r2SCAN gives LiMnPd2 [P-6m2, #187] a density of 7.79 g/cc, an energy relative to competing phases of 135 meV atom⁻¹, an E_coh per atom of 3.60 eV atom⁻¹ and a N(EF) of 0.38 per eV per atom.
r2SCAN predicts that VFe3Al2 [Cmmm, #65] has a density of 6.30 g/cc.
r²SCAN+rVV10 predicts that glassy Si0.88Al0.12O1.94 (remark: a learned potential made the glass) has a density of 2.305 g/cc, a modulus of elasticity in tension of 73.013 GPa, an average cation coordination number of 4.005, an avg. bond length of 1.634 Å and a ΔEf of -2.983 eV atom⁻¹.
r²SCAN+rVV10 predicts that KLuO2 [R-3m, #166] has a density of 6.81 g/cc, an energy relative to competing phases of -173 meV atom⁻¹ and an E_coh per atom of 5.88 eV atom⁻¹.
r²SCAN+rVV10 gives glassy Si0.86Ge0.14O2 (remark: a learned potential made the glass) a density of 2.507 g/cc, a modulus of elasticity in tension of 66.405 GPa, an average cation coordination number of 4.010, an avg. bond length of 1.639 Å and a ΔEf of -2.792 eV atom⁻¹.
r²SCAN+rVV10 predicts that LaAgSeS [R-3m, #166] (remark: elastically unstable) has a density of 5.90 g/cc.
r²SCAN+rVV10 gives chalcopyrite CuGaSe2 a density of 5.62 g/cc, an energy relative to competing phases of -39 meV atom⁻¹ and an E_coh per atom of 3.70 eV atom⁻¹. In experiments on CuGaSe2 (I-42d), the density is 5.56 g/cm³ (chalcopyrite) and the cohesive energy is 3.456 eV per atom (heat of atomization).
r²SCAN+rVV10 predicts that glassy Si0.6Al0.27B0.13O1.8 (remark: a learned potential made the glass) has a density of 2.33 g/cc.
HSE06 predicts that Na6Ni3Si34 [R-3m, #166] (no spin) has a density of 2.65 g/cc.
a learned potential predicts that glassy Si0.64Mg0.19La0.17O1.72 has a density of 3.173 g/cc, an atomic density of 70.535 atoms/nm³ and an average cation coordination number of 4.634.
r2SCAN gives BaAl2Te4 [P4/nbm] a density of 4.62 g/cc, an energy relative to competing phases of -72 meV atom⁻¹ and an E_coh per atom of 3.70 eV atom⁻¹.
r²SCAN+U predicts that HgV2O6 [C2/m, #12] has a density of 5.84 g/cc and an energy relative to competing phases of -13 meV atom⁻¹.